potassium gallium antimonide (KGaSb4) (space group Pnma) (temperature: 600, bands: hse06, carriers: holes, doping: 19) was studied in strained cells' stresses (r²SCAN+rVV10), where its longitudinal elastic modulus (AMSET input) equals 51 GPa.